DFT results

compound	space group	system	theory	median MFP of heat-carrying phonons [nm]	median velocity of the phonons responsible for heat conduction [km s⁻¹]	median τ$_{ph}$ (heat carriers) [ps]
monoclinic Ba2 Cu1 O1 P1	P2$_1$/m	at 300 kelvin	DFT-r2SCAN	42	2.1	17
monoclinic La2 S6 Sc1 Y1	P2$_1$/c	at 600 kelvin	DFT-r2SCAN	10	2.2	4.4
BaAg2SnSe2S2	C2	at 300 K	r²SCAN+rVV10	12	1.5	7.1
monoclinic Bi1 Cu1 O2	P2$_1$/m	at 300 kelvin	r²SCAN+rVV10	50	2.0	21
monoclinic Ca5 Mn1 Se6	C2/m	at 600 kelvin	r²SCAN+rVV10	17	2.5	6.8
Ho(TeO3)Cl	Pnma	at 300 K	DFT-r2SCAN	15	2.0	5.8
Ba2YCr3O7	Pmmm	at 300 K	r²SCAN+U	16	3.1	7.4
BiGeSbO6	P-31c	at 300 K	DFT-r2SCAN	20	2.4	10
MgGaMoO4	Imma	at 300 K	r²SCAN+U	170	3.8	35
MoSI	F-43m	at 600 K	DFT-r2SCAN	21	2.3	9.2
hexagonal N3 Y1 Zn3	P6$_3$/mmc	at 600 kelvin	DFT-r2SCAN	5.3	3.0	2.0
orthorhombic Ba1 O5 Y2 Zn1	Pnma	at 600 kelvin	DFT-r2SCAN	15	2.8	4.2
trigonal Cs3 Gd1 O6 Sb2	P-3m1	at 300 kelvin	DFT-r2SCAN	35	2.1	18
La2TiO5	Pnma	at 300 K	DFT-r2SCAN	16	2.8	5.6
monoclinic Ge1 La1 S3	P2$_1$/c	at 600 kelvin	DFT-r2SCAN	13	2.3	4.9
Li2BaBe4O6	P4/ncc	at 600 K	DFT-r2SCAN	8.8	2.9	3.0